Computed values

According to r²SCAN, Zn3AgY in Cmcm has a volume of 18.6 Å³ per atom.
At the r²SCAN level, the 193Ir Mössbauer spectrum of GaIrRuZr in F-43m shows an isomer shift against Ir metal (Ir) of -0.16 mm/s and a quadrupole splitting (Ir) of 0.00 mm/s.
According to HSE06 with r2SCAN's spin-orbit shift, a GaS/In2Se3-oct heterobilayer has a computed lower sheet's gap of 1.50 eV and a computed upper sheet's gap of 3.30 eV.
According to r2SCAN+rVV10 with HSE06 band edges, a PtS(112)/MnTiO3(10-14) heterostructure has a valence offset (film less substrate) of 1.15 eV and a conduction offset (film less substrate) of -0.636 eV.
At the r2SCAN+rVV10 level, C18H28CoN6O12 in P-1 shows an energy above hull of 138 meV/atom, a cohesive energy of 4.71 eV/atom and a density of 1.67 g/cm³.
At the r²SCAN level, BiLa2O2 in I4/mmm shows a bulk modulus of 64 GPa.
According to HSE, Ag2Zn2TeO6 in C2/m has a computed least direct gap of 2.27 eV, a computed band gap with spin-orbit coupling of 2.12 eV and a computed least direct gap with spin-orbit coupling of 2.26 eV.
According to HISS, the MgSrGe(100) surface in Pnma (7.8 Å film) (remark: doubtful: it includes the strain energy of another functional's geometry) has a surface energy of 1.01 J/m².
At the r²SCAN level, Zn5PtZr6 in Immm shows a states at the Fermi level per eV per atom of its element (Zr 4d) of 0.95, a states at the Fermi level per eV per atom of its element (Pt 5d) of 0.93 and a states at the Fermi level per eV per atom of its element (Zn 3d) of 0.010.
At the r²SCAN level, BiAlIrO6 in P-31c (at 600 K) shows a lattice thermal conductivity within one 100 nm grain (a) of 2.2 W/(m K), a lattice thermal conductivity within one 100 nm grain (b) of 2.2 W/(m K) and a lattice thermal conductivity within one 100 nm grain (c) of 1.9 W/(m K).
At the r²SCAN level, Sn5Ga3 in P4/mmm shows a plasma frequency of 10.46 eV, a rms Fermi velocity of 14.6 ×10⁵ m/s, a resistivity times mean free path of 6.84 ×10⁻¹⁶ Ω m², a lowest plasma frequency of 10.15 eV, a highest plasma frequency of 11.06 eV and a resistivity times mean free path along best axis of 6.25 ×10⁻¹⁶ Ω m².
According to HSE, Ge5Te6 in C2/m has a computed band gap of 0.29 eV.